Simulation summary

Task: estimate the r2SCAN result for CrAsSe in Pca21.
Answer: G-modulus 60.7 GPa, Young's modulus 149 GPa, Poisson ratio 0.22, density ρ 5.96 g/cm^3, bulk modulus (K) 89.6 GPa and A$_U$ 0.13

Task: estimate the r2SCAN result for ErRu2Ge2 in I4/mmm, #139.
Answer: density of electronic states at ε$_F$ 0.43 per eV per atom

Q: What does r2SCAN give for PuRhIrGe2 in I-4m2?
A: The D(E$_F$) with spin-orbit interaction is 0.86 per eV per atom.

Q: What does LDA give for a two-dimensional crystal of rhombohedral SrGe$_2$As$_2$ in R$\bar{3}$m, rhombohedral (2L)?
A: The cleavage energy is 0.93 J/m2.

Task: estimate the r2SCAN+rVV10 result for tetragonal TlCsGeI$_4$ in I4mm, tetragonal.
Answer: convex hull distance ΔE$_{hull}$ 58 meV per atom, crystal binding energy relative to isolated atoms 2.67 eV atom⁻¹, density ρ 5.01 g/cm^3 and E$_{form}$ (SOC) -0.779 eV atom⁻¹

Q: What does DD-RSH-CAM give for Fe substituting for Sn in stannite SnBeCu$_2$S$_4$?
A: The (0/-1) thermodynamic transition level above the valence band edge is 0.62 eV, the (0/-1) thermodynamic transition level below the conduction band edge is 0.91 eV, the (-1/-2) thermodynamic transition level above the valence band edge is 1.50 eV and the (-1/-2) thermodynamic transition level below the conduction band edge is 0.04 eV.

Task: estimate the PBEsol result for monoclinic Cu$_2$Lu$_2$Sr$_2$Se$_3$S$_3$ in Cm, monoclinic (uniaxial strain ε = +3% along [010]).
Answer: lowest optical phonon frequency at Γ (imaginary shown as negative) 49.18 1/cm, average ε$_∞$ 7.473 and directionally averaged long-wavelength refractive index 2.734

Q: What does r2SCAN give for rhombohedral ZrSc$_2$CaO$_6$ in R3, rhombohedral (+3.6% shear, axes [11$\bar{2}$0] and [0001])?
A: The lowest optical phonon frequency at Γ (imaginary shown as negative) is 173.7 1/cm, the average ε$_∞$ is 4.174 and the directionally averaged long-wavelength refractive index is 2.043.

Q: What does r2SCAN+U give for monoclinic PtMnSbO$_6$ in C2/c, monoclinic (at T = 600 K)?
A: The median heat-carrier speed in the most thermally conductive direction is 2.3 km/s and the median lifetime of heat-carrying phonons along the direction of highest thermal conductivity is 6.2 ps.

Q: What does r2SCAN give for rhombohedral Sn$_4$Pt$_2$Mn in R$\bar{3}$m, rhombohedral?
A: The size of the spin moment per manganese atom with spin-orbit interaction included is 3.96 Bohr magnetons.

Task: estimate the LDA+U result for Bi2Ti4O11 in C2/m (+2% biaxial strain in the (001) plane, other dimensions held).
Answer: calculated band-gap energy 2.38 eV
In the lab, unstrained Bi2Ti4O11 (monoclinic, C2/c) shows an optical gap of 3.24 eV (powder, UV-Vis diffuse reflectance).

Task: estimate the r2SCAN+rVV10 result for monoclinic AlFrS$_2$ in C2/c, monoclinic.
Answer: calculated smallest valence-to-conduction band separation at the same k-point 3.82 eV, calculated SOC-corrected band gap 3.81 eV and calculated minimum direct band gap with spin-orbit coupling 3.82 eV